revPBE gives calcium magnesium silicide [Pnma] a unit cell volume (12 atoms) of 282.1 Å³ and a volume per atom of 23.51 Å³.
r2SCAN+rVV10 predicts that C15H19CoO [P-1] has a unit cell volume (72 atoms) of 625.7 Å³.
r2SCAN predicts that Mn5Ga [Cmmm] has a unit cell volume of 176.3 Å³ and a number of atoms in the cell of 12.
r2SCAN+rVV10 gives Sc2 Te5 V1 [C2/m] a unit cell volume of 908.2 Å³, a number of formula units Z of 4 and a volume per atom of 28.38 Å³.